Calculations on CuHo2Ge4O12 in P-1, No. 2 with r2SCAN yield a total magnetic moment without the 4f contribution of 1 μB per formula unit and a magnetization excluding 4f moments of 0.047 T. With r2SCAN+rVV10, we obtain for Tl4Ho3PuS8 in R-3m a total magnetic moment without the 4f contribution of 0.00 μB per formula unit.